1. Al4GeO8 [C2/m, monoclinic], magnesium dopant on an aluminum site (Mg_{Al}), on the 4i (0.24, 0, 0.64) site: r2SCAN with HSE06 band edges (remark: further charges may be stable) number of unpaired electrons in the 0 charge state 1, number of unpaired electrons in the -1 charge state 0.00